We ran DFT (r2SCAN) on SrSbPO6 (P312) and found that its conventional cell volume (Z = 1) is 114.4 Å³. We ran DFT (r2SCAN) on KLiSeO4 (I-4m2) and found that its volume of the unit cell (Z = 6) is 981.5 Å³ and its volume per atom is 23.37 Å³. When YRh2B2C (I4/mmm) is calculated with DFT (r2SCAN), the cell volume V is 146.9 Å³ and the number of atoms in the cell is 12. We ran DFT (r2SCAN) on SrMgPdSn2 (I-4m2) and found that its conventional cell volume is 250.3 Å³ and its number of atoms in the cell is 10. When BaCeNi2Si2 (P-3m1) is calculated with DFT (PBE), the conventional cell volume is 128.2 Å³ and the number of atoms in the cell is 6. We ran DFT (r2SCAN) on cubic BaLa2O4 (Fd-3m) and found that its cell volume V (56 atoms) is 1155 Å³. We ran PET-OMat-S (machine-learned potential) on trigonal CdHg3Pb2S3Se3 (P31m) and found that its volume of the conventional unit cell is 381.7 Å³, its number of atoms in the cell is 12 and its volume per atom is 31.81 Å³. We ran DFT (r2SCAN) on trigonal O9Re2W (P-3m1) and found that its volume of the conventional unit cell is 161.4 Å³ and its number of formula units Z is 1. When AlB3Sb4 (P-6m2) is calculated with PBE+D3(BJ), the volume of the conventional unit cell is 169.4 Å³, the number of atoms in the cell is 8 and the volume per atom is 21.17 Å³. We ran EAM (force field) on tetragonal MgPd3 (I4/mmm) and found that its unit cell volume is 127.9 Å³ and its number of formula units Z is 2. We ran OFR2 on Ba2MgAu (Amm2) and found that its volume of the conventional unit cell (8 atoms) is 295.0 Å³ and its volume per atom is 36.88 Å³. We ran DFT (PBE) on orthorhombic CoFe2Mn (Imm2) and found that its volume of the unit cell (8 atoms) is 91.20 Å³ and its volume per atom is 11.40 Å³. When rhombohedral CuPt3Sr2 (R-3m) is calculated with vdW-DF3-opt2, the cell volume V (hexagonal axes, 18 atoms) is 347.2 Å³. We ran BEEF-vdW on trigonal Ni2Pd (P-3m1) and found that its unit cell volume (Z = 1) is 38.59 Å³ and its volume per atom is 12.86 Å³. When Cd7S2Se2Te3 (R3m) is calculated with Stillinger-Weber (force field), the volume of the conventional unit cell (hexagonal axes, 42 atoms) is 1233 Å³. We ran DFT (PBEsol) on rhombohedral AgInSSe (R-3m) and found that its unit-cell volume (hexagonal axes, Z = 6) is 537.1 Å³.